Computed values

[SG4] Ti2Mo2C3 [C2/m]: cell volume V = 154.9 Å³, number of atoms in the cell = 14
[PBEsol] Ba4TeSe3 [R-3m]: cell volume V (hexagonal axes) = 880.2 Å³, number of formula units Z = 3
[r²SCAN] LaPt5Si3 [Cmcm]: cell volume V = 624.2 Å³, number of formula units Z = 4
[r²SCAN] AgCr2F7 [C2/c]: cell volume V = 502.0 Å³, number of atoms in the cell = 40
[optB88-vdW] lanthanum copper oxytelluride (LaCuOTe) [P4/nmm]: cell volume V (Z = 2) = 164.4 Å³
[r²SCAN] C14 YRu2: cell volume V (12 atoms) = 211.4 Å³
[PBEsol] LaGeTeO6 [P312]: cell volume V = 122.6 Å³, number of atoms in the cell = 9, volume per atom = 13.62 Å³
[PBE] Mg3ZnF8 [Immm]: cell volume V = 566.3 Å³, number of formula units Z = 4
[PBEsol] KNaAsH [P3m1]: cell volume V = 95.59 Å³, number of atoms in the cell = 4
[r²SCAN] Hg2Nb2O7 [Ima2]: cell volume V = 578.6 Å³, number of formula units Z = 4, volume per atom = 13.15 Å³
[rVV10] C4H12F2CuN20 [P4nc]: cell volume V = 707.7 Å³, number of atoms in the cell = 78, volume per atom = 9.072 Å³
[r²SCAN] Tl2Ca2PuO6 [C2/m]: cell volume V = 392.7 Å³, number of formula units Z = 2, volume per atom = 17.85 Å³
[r²SCAN] Ca2Hg3CdO6 [P-3m1]: cell volume V (12 atoms) = 203.5 Å³
[HSE06] InGaPSb [R3m]: cell volume V (hexagonal axes) = 656.1 Å³, number of formula units Z = 6
[MACE-MPA-0+D3(BJ) (machine-learned potential)] boron monoselenide (BSe) [P-3m1] (remark: doubtful: it relaxed to a cell whose proportions differ from the given one's by over 8%): cell volume V = 72.84 Å³, number of atoms in the cell = 4
[r²SCAN] ScRhAs [P-62m]: cell volume V = 147.0 Å³, number of formula units Z = 3
[r2SCAN+rVV10] Ba4Sb2S [I-42d]: cell volume V (28 atoms) = 1066 Å³
[r²SCAN] Y2B3C2 [Cmmm]: cell volume V = 169.5 Å³, number of atoms in the cell = 14, volume per atom = 12.11 Å³
[rev-vdW-DF2] TaMoS2Se2 [P2/m]: cell volume V (12 atoms) = 239.3 Å³
[PBEsol] CaFeSi2O6 hedenbergite: cell volume V (40 atoms) = 440.4 Å³, volume per atom = 11.01 Å³
[rev-vdW-DF2] rock-salt NaCl [Fm-3m]: cell volume V (8 atoms) = 177.5 Å³
[PBEsol] Mo2TiZr2N5 [R3m]: cell volume V (hexagonal axes, 30 atoms) = 313.8 Å³
[r2SCAN+rVV10] C3H5Cl5NNb [Pna21]: cell volume V = 1015 Å³, number of formula units Z = 4
[HSE06] lanthanum oxide (La2O3) [Pnma]: cell volume V (Z = 4) = 315.0 Å³, volume per atom = 15.75 Å³
[PET-OMat-S (machine-learned potential)] Sc2HfPd3Ge3 [Amm2]: cell volume V = 312.3 Å³, number of formula units Z = 2, volume per atom = 17.35 Å³
[PBE] Mn2FeCoSb4 [P2/m]: cell volume V (Z = 1) = 148.2 Å³
[OFR2] iron disilicide (FeSi2) [I4/mcm] (remark: not the ground state): cell volume V = 145.3 Å³, number of atoms in the cell = 12
[MACE-MPA-0 (machine-learned potential)] In3YSb2S6 [Cm]: cell volume V (Z = 2) = 633.4 Å³
[r2SCAN+U] Sr5Cr4O9 [Amm2]: cell volume V (36 atoms) = 521.6 Å³, volume per atom = 14.49 Å³
[SevenNet-0 (machine-learned potential)] BaErB2O6 [R-3]: cell volume V (hexagonal axes) = 438.9 Å³, number of atoms in the cell = 30
[PBE] ScAlN2 [Cm]: cell volume V = 296.0 Å³, number of formula units Z = 6
[r²SCAN] Hf2Pd5Au [P4/mmm]: cell volume V = 129.8 Å³, number of atoms in the cell = 8